Computed values

Calculations on Fe2Cs15O3 (space group #150) with r2SCAN yield a net moment of 0.27 μB/formula unit. Calculations on MnNb4S8 (space group #194) with HSEsol (remark: not the ground state) yield a net moment of 3.74 μB/formula unit.